First-principles data

formula	space group	case	method	remark	formation energy with the Fermi level at midgap [eV]
BaCuSF	P4/nmm, tetragonal	F_S defect, defect formation energy minimized over growth conditions	r2SCAN with HSE06 band edges	further charges may be stable	1.95
2H-WS2	-	Ta_W defect, defect formation energy minimized over growth conditions	r2SCAN+rVV10 with HSE06 band edges	-	-0.53